Calculated properties

Calculations on PbCdTe2 (space group Cm) with PET-OMAD-S (machine-learned potential) yield a volume of the unit cell (Z = 6) of 719.2 Å³. With r²SCAN+rVV10, we obtain for NaDyTe₂ (space group R3̄m) a volume of the unit cell (hexagonal axes) of 370.9 Å³ and a number of atoms in the cell of 12. Calculations on Zn₄SnSiO₈ (space group C2/m) with SevenNet-0 (machine-learned potential) yield a volume of the unit cell of 312.5 Å³ and a number of formula units Z of 2. Calculations on VCr₃B₂ (space group Fmm2) with HISS yield a volume of the unit cell (24 atoms) of 221.8 Å³. Calculations on Pu2Pt3 (space group Cmce) with DFT-r2SCAN yield a volume of the unit cell (20 atoms) of 423.6 Å³. Calculations on alpha-quartz GeO₂ with DFT-PBE yield a volume of the unit cell of 127.6 Å³ and a number of atoms in the cell of 9. With r²SCAN+D3(BJ), we obtain for Si₂H₈NO₂P (space group P2₁/c) (remark: doubtful: it relaxed to a cell whose proportions differ from the given one's by over 8%) a volume of the unit cell (Z = 4) of 637.3 Å³. Calculations on LiTlSe₂ (space group I4̄2d) with r²SCAN+rVV10 yield a volume of the unit cell of 428.2 Å³ and a number of atoms in the cell of 16. Calculations on LiBC (space group P6₃/mmc) with PET-OMAD-S (machine-learned potential) yield a volume of the unit cell (6 atoms) of 44.88 Å³. With SevenNet-0+D3(BJ) (machine-learned potential), we obtain for Li₂MnTeO₆ (space group C2) a volume of the unit cell of 215.3 Å³, a number of atoms in the cell of 20 and a volume per atom of 10.76 Å³. With DFT-PBEsol, we obtain for WSiGe (space group Pmmn) a volume of the unit cell of 170.0 Å³ and a number of formula units Z of 4. With PW91, we obtain for HfZrO₄ (space group Cmmm) a volume of the unit cell (12 atoms) of 154.9 Å³. With PET-OMat-S+D3(BJ) (machine-learned potential), we obtain for Cd₆MgHg₅S₆Te₆ (space group P31m) a volume of the unit cell of 716.0 Å³, a number of formula units Z of 1 and a volume per atom of 29.83 Å³. Calculations on MgMn(CO₃)₂ (space group P2/c) with r²SCAN+U yield a volume of the unit cell (Z = 2) of 196.4 Å³ and a volume per atom of 9.820 Å³. Calculations on MgBeSe₂ (space group P3m1) with DFT-PBEsol yield a volume of the unit cell (Z = 1) of 85.31 Å³ and a volume per atom of 21.33 Å³. Calculations on RuAl5Cu2 (space group P-6m2) with DFT-PBEsol yield a volume of the unit cell (Z = 1) of 114.7 Å³ and a volume per atom of 14.34 Å³. With EAM (force field), we obtain for TaAu₂Al (space group P6₃/mmc) (remark: doubtful: it relaxed to a cell whose proportions differ from the given one's by over 8%) a volume of the unit cell (Z = 2) of 151.5 Å³. With DFT-r2SCAN, we obtain for TiAgAl₂ (space group P4mm) a volume of the unit cell (4 atoms) of 65.01 Å³. With DFT-HSE06, we obtain for K₂ThSb₂ (space group P3̄m1) a volume of the unit cell (Z = 1) of 190.9 Å³. Calculations on ZrTi₇N₈ (space group Fm3̄m) with DFT-r2SCAN yield a volume of the unit cell of 629.1 Å³ and a number of formula units Z of 4. Calculations on NaV2S2O (space group P4/mmm) with DFT-r2SCAN yield a volume of the unit cell (Z = 1) of 102.8 Å³. Calculations on CdSnPAs (space group I2₁2₁2₁) with PBEsol+D3(BJ) yield a volume of the unit cell of 417.8 Å³ and a number of atoms in the cell of 16. Calculations on PtPb₂ (space group Fm3̄m) with DFT-PBEsol yield a volume of the unit cell of 300.1 Å³, a number of atoms in the cell of 12 and a volume per atom of 25.01 Å³. With rVV10, we obtain for SrClI (space group Pnma) a volume of the unit cell (Z = 4) of 373.3 Å³. With r²SCAN+rVV10, we obtain for SrAg2PdCl6 (space group P1) a volume of the unit cell of 236.8 Å³ and a number of formula units Z of 1. Calculations on BaBiO(BO₃) (space group Pnma) with DFT-r2SCAN yield a volume of the unit cell of 432.9 Å³ and a number of atoms in the cell of 28. With PET-OMat-S (machine-learned potential), we obtain for Fe₃Co₅ (space group P3m1) a volume of the unit cell (8 atoms) of 85.67 Å³. With PET-OMAD-S (machine-learned potential), we obtain for GePb₂ (space group I4̄m2) a volume of the unit cell of 417.6 Å³, a number of atoms in the cell of 12 and a volume per atom of 34.80 Å³. With PET-OMat-S (machine-learned potential), we obtain for Ba2Cu3NiP8 (space group P-4m2) a volume of the unit cell (14 atoms) of 264.5 Å³ and a volume per atom of 18.89 Å³. With DFT-r2SCAN, we obtain for KCaBi (space group F4̄3m) a volume of the unit cell of 492.4 Å³, a number of atoms in the cell of 12 and a volume per atom of 41.03 Å³. Calculations on Ba2ScTiO6 (space group Fm-3m) with DFT-r2SCAN yield a volume of the unit cell (Z = 4) of 545.4 Å³. With DFT-r2SCAN, we obtain for PoO₂ (space group Fm3̄m) a volume of the unit cell (Z = 4) of 162.5 Å³.